Computed values

NaSb3F10 [P63] / r²SCAN / bulk over shear modulus 1.88 / longitudinal sound speed 2.99 km/s / transverse sound speed 1.67 km/s / mean sound speed 1.86 km/s / Debye temperature 219 K / minimum lattice thermal conductivity 0.55 W/(m K)
CoPt2Pd [P4/mmm], spins 90° spiral / WC / magnetic moment 0.00 μB/atom